DFT results

DFT-r2SCAN run on rhombohedral Mg2MnAl3S8 (R-3m) finished: vib. entropy (50 K) = 18 J/(mol K), vib. entropy (100 K) = 80 J/(mol K), vib. entropy (200 K) = 223 J/(mol K), vib. entropy (298 K) = 337 J/(mol K), vib. entropy (600 K) = 564 J/(mol K), vib. entropy (1000 K) = 739 J/(mol K)
r2SCAN+rVV10 run on glassy silicon-arsenic-antimony-selenium (27 at.% Si, 7 at.% As, 8 at.% Sb and 58 at.% Se) (remark: a learned potential made the glass) finished: S_vib at T = 300 K = 4.34 k_B per atom, zero-point energy (ZPE) = 36.5 meV per atom
DFT-r2SCAN run on tetragonal Hf8Rh3Ag (P4/mmm) finished: energy above the hull (EAH) = 0.0 meV per atom, cohesive energy (E_coh) = 6.35 eV/atom, DOS(E_F) = 0.61 per eV per atom, bare Sommerfeld coefficient = 17.3 mJ/(mol K²), volumetric mass density = 13.38 g/cm³, E_form (SOC) = -0.513 eV/atom
DFT-r2SCAN run on SrCaLa2 (R3m) finished: energy above the hull (EAH) = 36 meV per atom, cohesive energy (E_coh) = 2.90 eV/atom, DOS(E_F) = 0.79 per eV per atom, bare Sommerfeld coefficient = 7.44 mJ/(mol K²), volumetric mass density = 3.79 g/cm³
DFT-r2SCAN run on MgFe3Rh4 (R-3m) finished: energy above the hull (EAH) = 0.0 meV per atom, cohesive energy (E_coh) = 5.03 eV/atom, DOS(E_F) = 0.30 per eV per atom, bare Sommerfeld coefficient = 5.68 mJ/(mol K²), volumetric mass density = 9.15 g/cm³
r2SCAN+rVV10 run on orthorhombic Sr5Si2As6 (Pbam) finished: energy above the hull (EAH) = 70 meV per atom, cohesive energy (E_coh) = 3.94 eV/atom, DOS(E_F) = 0.018 per eV per atom, bare Sommerfeld coefficient = 0.5 mJ/(mol K²), volumetric mass density = 4.50 g/cm³
DFT-r2SCAN run on tetragonal ordered FeGa0.5Al0.5 (I4/mmm) finished: energy above the hull (EAH) = 80 meV per atom, cohesive energy (E_coh) = 4.05 eV/atom, DOS(E_F) = 0.38 per eV per atom, bare Sommerfeld coefficient = 1.80 mJ/(mol K²), volumetric mass density = 6.73 g/cm³
PBEsol+DMFT run on monoclinic RuBr3 (C2/m) finished: Sommerfeld coefficient γ = 47.04 mJ/(mol K²)
DFT-r2SCAN run on cubic ZrCoRuGa (F-43m) finished: energy above the hull (EAH) = 34 meV per atom, cohesive energy (E_coh) = 5.39 eV/atom, DOS(E_F) = 0.06 per eV per atom, bare Sommerfeld coefficient = 0.56 mJ/(mol K²), volumetric mass density = 9.15 g/cm³
DFT-r2SCAN run on orthorhombic YRh5Sb2 (Immm) finished: energy above the hull (EAH) = 88 meV per atom, cohesive energy (E_coh) = 5.05 eV/atom, DOS(E_F) = 0.66 per eV per atom, bare Sommerfeld coefficient = 12.40 mJ/(mol K²), volumetric mass density = 9.74 g/cm³, E_form (SOC) = -0.493 eV/atom
PET-OMAD-S (machine-learned potential) run on TiFeTe (F-43m) finished: lowest zone-center optical phonon frequency (negative if imaginary) = 228.1 1/cm, direction-averaged CLTE at 300 K = 7.907 ppm/K, mean Gruneisen parameter ⟨γ⟩ (300 K) = 1.788, C_P(T = 300 K) = 69.72 J/(mol K), entropy at 298.15 K = 87.00 J/(mol K)
DFT-r2SCAN run on BaNi12P6 (R-3m) finished: energy above the hull (EAH) = 93 meV per atom, cohesive energy (E_coh) = 4.68 eV/atom, DOS(E_F) = 0.65 per eV per atom, bare Sommerfeld coefficient = 28.9 mJ/(mol K²), volumetric mass density = 6.91 g/cm³